PBEsol run on BaMg2Sb2O8 (R-3) finished: cell volume V (hexagonal axes) = 548.1 Å³, number of formula units Z = 3, volume per atom = 14.05 Å³
SevenNet-0+D3(BJ) (machine-learned potential) run on NaZrPO5 (C2/c) finished: cell volume V (Z = 4) = 413.4 Å³
PET-OMat-S (machine-learned potential) run on AgGaTe2 (I-42d) finished: cell volume V = 507.5 Å³, number of formula units Z = 4, volume per atom = 31.72 Å³
r2SCAN run on CoSn (P21/m) finished: cell volume V = 63.40 Å³, number of formula units Z = 2
PET-OMat-S (machine-learned potential) run on ordered Ge1.5Sn1.5N4 (Pm) finished: cell volume V (14 atoms) = 208.0 Å³, volume per atom = 14.85 Å³
r2SCAN+rVV10 run on Rb2Se2 (P-62m) finished: cell volume V (12 atoms) = 457.6 Å³
PET-OMAD-S (machine-learned potential) run on Ge2 Nb1 Ta1 Y1 (F222) finished: cell volume V = 380.3 Å³, number of atoms in the cell = 20
LDA run on La1 O2 Rb1 (R-3m) finished: cell volume V (hexagonal axes, 12 atoms) = 226.6 Å³
r2SCAN+U run on K2CeMnO4 (P2/m) finished: cell volume V = 123.9 Å³, number of atoms in the cell = 8, volume per atom = 15.49 Å³
r2SCAN+U run on Cu1 Fe1 O5 Y2 (P31m) finished: cell volume V (27 atoms) = 371.5 Å³
r2SCAN run on In1 Mn1 (Pm-3m) (remark: not the ground state) finished: cell volume V = 36.21 Å³, number of atoms in the cell = 2
SevenNet-0 (machine-learned potential) run on quadruple perovskite CCTO finished: cell volume V = 414.4 Å³, number of formula units Z = 2, volume per atom = 10.36 Å³
PBEsol run on lisitsynite (KBSi2O6) finished: cell volume V = 491.8 Å³, number of atoms in the cell = 40
PET-OMat-S (machine-learned potential) run on Co4Pd3 (Immm) finished: cell volume V (14 atoms) = 181.2 Å³
SevenNet-0 (machine-learned potential) run on In1 Zn1 (C2/m) finished: cell volume V (4 atoms) = 88.76 Å³
rev-vdW-DF2 run on Al1 B1 N2 (Amm2) finished: cell volume V (Z = 6) = 235.2 Å³